Crystal, Symmetry, Case, Theory, Result
Sc8C3O, R-3m, "Zr substituting for Sc (next to 3 C), 1 in 16", r2SCAN, D(E) averaged from about 0.4 eV below to about 0.4 eV above E_F 0.603 states/eV per atom
orthorhombic Sr3Se2S, Immm, p-type conduction, r²SCAN + SOC, Seebeck coefficient at 900 K and a carrier concentration of 1e+18 cm⁻³ 679 uV/K; Seebeck coefficient at 900 K and a carrier concentration of 1e+19 cm⁻³ 482 uV/K; Seebeck coefficient at 900 K and a carrier concentration of 1e+20 cm⁻³ 289 uV/K; Seebeck coefficient at 900 K and a carrier concentration of 1e+21 cm⁻³ 133 uV/K
tetragonal Si2C, P42/ncm, -, r2SCAN, mean atomic volume 14.0 Å^3/atom
monoclinic Pd8Fe2Sb, C2/m, -, r2SCAN, Fe local moment 3.49 μB
MnZr2Se4, C2/m, (31-1) surface, r2SCAN, E_vac − E_F 4.25 eV
rhombohedral Zn8AgLa3, R3m, -, r2SCAN, rigidity modulus 11.8 GPa; modulus of elasticity 33.4 GPa; Poisson's ratio ν 0.41; D_calc 7.31 g/cm3; K 62.4 GPa; universal elastic anisotropy (A_U) 0.90
tetragonal MnKBr2F, P4/mmm, -, r²SCAN+U+rVV10, ΔH_f -2.04 eV per atom
tetragonal Ni2PdSi6, I4/mmm, -, MACE-MPA-0 (machine-learned potential), mean atomic volume 14.5 Å^3/atom